| Formula | Symmetry | Theory | Result |
|---|---|---|---|
| monoclinic PdTeSe₄ | No. 12 | r²SCAN+rVV10 | electrons per atom (filled shells, Pd 4d) 9.0; band centre from the Fermi level (filled shells, Pd 4d) -2.95 eV; electrons per atom (filled shells, Te 5s) 2.0; band centre from the Fermi level (filled shells, Te 5s) -10.90 eV; electrons per atom (filled shells, Te 5p) 3.7; band centre from the Fermi level (filled shells, Te 5p) -3.17 eV |
| triclinic CsRbFeCl₄ | No. 2 | r²SCAN+U+rVV10 | electrons per atom (filled shells, Cl 3p) 5.7; band centre from the valence band top (filled shells, Cl 3p) -2.57 eV |